DFT results

crystal, space group, case, method, remark, result
HfNb3Se2, C2/m, -, r²SCAN+rVV10, -, density 8.52 g/cm³; energy above competing phases 13 meV/atom; cohesive energy 6.16 eV/atom; states at Fermi level 0.34 per eV per atom
intermetallic V₂Ni₃Ga, "Cmmm, orthorhombic", -, r2SCAN, -, shear modulus 72.4 GPa; Young's modulus 192 GPa; Poisson ratio 0.33; density 7.95 g/cm³; hydrostatic bulk modulus 181 GPa; universal anisotropy index 2.8
intermetallic BaPd₅Sn₃, "Cmcm, orthorhombic", -, r2SCAN, -, absorption of a small sphere in water (400 to 700 nm) 25 μm²/μm³; absorption of a small sphere in water (700 to 1350 nm) 5.4 μm²/μm³
Mg₂ScSbO₆, "R3, rhombohedral", hole-type charge carriers, HSE06 + SOC, -, Seebeck coefficient at 300 K (doping 1e+18 per cm³) 786 μV/K; Seebeck coefficient at 300 K (doping 1e+19 per cm³) 588 μV/K; Seebeck coefficient at 300 K (doping 1e+20 per cm³) 390 μV/K; Seebeck coefficient at 300 K (doping 1e+21 per cm³) 198 μV/K
Hf12TiAl3, P4/mmm, -, r2SCAN, -, plasma frequency 2.53 eV; rms Fermi velocity 2.30 ×10⁵ m/s; resistivity times mean free path 18.8 ×10⁻¹⁶ Ω m²; lowest plasma frequency 2.11 eV; highest plasma frequency 2.72 eV; resistivity times mean free path along best axis 16.1 ×10⁻¹⁶ Ω m²
gallium aluminum oxide (GaAl₃O₆), "P1̄, triclinic", -, HSE06, -, volume 9.6 Å³/atom
FeV(P2O7)2, P1, -, r²SCAN+U and HSE06, signs depend on the cell's orientation, piezoelectric strain coefficient (d31) -1.4 pC/N; piezoelectric strain coefficient (d32) 0.0 pC/N; piezoelectric strain coefficient (d33) -0.5 pC/N; piezoelectric strain coefficient (d34) 1.7 pC/N; piezoelectric strain coefficient (d35) -0.5 pC/N; piezoelectric strain coefficient (d36) 3.3 pC/N
NaRuO3, P21/m, -, MACE-MPA-0 (machine-learned potential), -, lowest optical phonon at the zone centre (negative if imaginary) 76.53 cm⁻¹
La6IrO12, R-3, "(11-20) surface, ending in La over O", r2SCAN, -, outer atoms move out from slab middle (La) -0.16 Å
Ag₂BeGeSe₄, "I4̄, tetragonal", "Va_Ge, growth conditions most conducive to defect formation", r²SCAN with HSE06 band edges, further charges may be stable, formation energy with Fermi level in mid gap 2.14 eV
palladium tin telluride (Pd₂SnTe), "P6̄m2, hexagonal", -, r2SCAN, -, permittivity at 633 nm (ε1) -8.0; permittivity at 633 nm (ε2) 21
lithium thallium neptunium sulfide (Li₂Tl₂NpS₄), "C2/m, monoclinic", -, r²SCAN shifted to the HSE06 gap, -, calculated onset above band gap 0.59 eV; onset of direct absorption at 10 per μm 3.38 eV; direct absorption at 589 nm 0.00 per μm; efficiency of an ideal solar cell 0.5 μm thick by direct absorption 8.8 %